First-principles data

Calculations on electrons in Y3WB7 in Cmcm with r²SCAN + spin-orbit coupling (remark: The undoped crystal's own electrons and holes change the coefficient by 10 μV/K or more up to 10²¹ per cm³ at 300 K, up to 10²¹ at 600 K and up to 10²¹ at 900 K, and the second set's often at heavier doping and lower temperature too. Those values hang on the overlap, and on giving electrons and holes the same relaxation time. r2SCAN can close a real gap. HSE06 gives these bands no gap) yield a Seebeck coefficient α for a doping density of 1e+18/cm³ at 600 K of -7 μV K⁻¹, a Seebeck coefficient α for a doping density of 1e+19/cm³ at 600 K of -7 μV K⁻¹, a Seebeck coefficient α for a doping density of 1e+20/cm³ at 600 K of -12 μV K⁻¹ and a Seebeck coefficient α for a doping density of 1e+21/cm³ at 600 K of -40 μV K⁻¹.
Calculations on LiAgF4 in C2/c with r²SCAN yield an Ag–F nearest-neighbor distance of 1.93 Å and a Li–F nearest-neighbor distance of 1.97 Å.
Calculations on Mg2Pd8As in Immm with r²SCAN yield a mean atomic volume of 15.6 Å³/atom.
With HSE06+BSE, we obtain for K2CaCl4 in C2/m (-1% biaxial strain in the (010) plane) an E_B of the lowest-lying direct exciton of 1.083 eV, a lowest bright exciton energy of 5.453 eV and a refractive index at 589 nm including excitonic effects of 1.760.
Calculations on Tl6CoCl8 in R-3m with r²SCAN+U+rVV10 yield a V_zz(Co) of 7.50 ×10²¹ V/m², an EFG asymmetry parameter η at the Co site of 0.00, an absolute value of eQV_zz/h at the cobalt nucleus of 76.2 MHz and a highest zero-field quadrupole resonance frequency of the Co nuclei of 16.3 MHz.
With r²SCAN+rVV10, we obtain for NaIBr3 in P-1 a V_zz(Na) of -0.65 ×10²¹ V/m², an EFG asymmetry parameter η at the Na site of 0.44, an absolute value of eQV_zz/h at the sodium nucleus of 1.63 MHz, a highest zero-field quadrupole resonance frequency of the Na nuclei of 0.842 MHz, a V_zz(I) of 152 ×10²¹ V/m² and an EFG asymmetry parameter η at the I site of 0.30.
Calculations on the (10-11) surface of Ca3Mg2Cu2As4 in P-3m1 (ending in As over Ca) with r²SCAN yield a filled surface-state level above E_v of 0.14 eV, an energy of the lowest unoccupied surface state below the CBM of 0.11 eV and a mean in-plane tensile surface stress of 0.1 N/m.
Calculations on Sc2Au4Zn3 in C2/m with r²SCAN yield a mean atomic volume of 17.5 Å³/atom.
With HSEsol, we obtain for C15 ZrZn2 a spin magnetic moment of Zr of 0.66 μB.
With r²SCAN+rVV10, we obtain for La3CSb in Cmcm a worst-axis ρ_0λ of 61.1 ×10⁻¹⁶ Ω m².
With r²SCAN+rVV10, we obtain for amorphous Zn65In14Ge13Si8 oxide (remark: a learned potential made the glass) a material density of 5.376 g/cm3, a Young's modulus of 94.630 GPa, an average cation coordination number of 4.419, a mean bond length of 1.963 Å and a formation energy E_f of -1.786 eV atom⁻¹.
Calculations on the point defect Br_Se in ScPSe3S in P-1 (2i, frac. coords. 0.41 0.26 0.37, growth conditions minimizing the defect's E_form) with r²SCAN+rVV10 with HSE06 band edges yield a defect formation enthalpy with the Fermi energy at midgap of 1.19 eV.
With r²SCAN, we obtain for MgPd4In3 in I4/mmm (remark: metallic, and in good metals electrons carry most of the heat) a Pugh's ratio B/G of 3.39, a longitudinal wave speed c_L of 4.28 km s⁻¹, a shear-wave speed c_s of 1.97 km s⁻¹, a Debye velocity of 2.22 km s⁻¹, a Debye temperature θ_D of 257 K and a theoretical minimum κ_L of 0.69 W/(m K).
Calculations on Mn2IBr2F in P3m1 with r²SCAN+U+rVV10 yield a formation energy from the elements of -1.46 eV atom⁻¹.
With PET-MAD-S 1.6 (machine-learned potential), we obtain for Ga4AlN2As3 in R3m a Voigt–Reuss–Hill shear modulus of 44.17 GPa, a Hill-averaged Young's modulus of 113.9 GPa, an elastic stiffness constant C11 of 139.9 GPa, an elastic stiffness constant C12 of 62.86 GPa, an elastic stiffness constant C13 of 52.47 GPa and an elastic stiffness constant C33 of 202.4 GPa.
With r²SCAN, we obtain for Ga2SiSe in I-42d (remark: signs depend on the cell's orientation) an electronic contribution to the electro-optic coefficient r63 of 3.47 pm/V and an electronic contribution to the electro-optic coefficient r41 of 3.34 pm/V.